First-principles data

1. melt-quenched amorphous Ge33.33O66.67 (at.%), La-for-Ge substitution (La_Ge): DFT-HSE06 (remark: this method failed its lab check; a learned potential made the glass) standard deviation of the thermodynamic transition level ε(0/-1) with respect to the VBM, over sites 0.26 eV
2. melt-quenched amorphous In40O60 (at.%), vanadium-for-In substitution: DFT-HSE06 (remark: this method failed its lab check; a learned potential made the glass) standard deviation of the thermodynamic transition level ε(+2/+1) with respect to the VBM, over sites 0.39 eV